DFT results

Crystal, Symmetry, Theory, Result
La2Pt6PdB (lanthanum platinum palladium boride), No. 166, HISS, density of states within about 0.4 eV of the Fermi level 0.426 states/eV per atom
Hf3Al3C5(0001) (P63/mmc) deposited on W(110) (Pm-3n), -, r2SCAN+rVV10, work of separation 3.72 J/m²; shortest distance across 2.32 Å; contact potential -1.89 eV